{"formula": "SrBr2", "sg": "P4/n", "xc": "an estimate of Eu²⁺'s light (r2SCAN+U ΔSCF and a learned potential's force constants, scaled to measurement)", "predicted 5d → 4f emission energy Eem of Eu²⁺ [eV]": 2.92}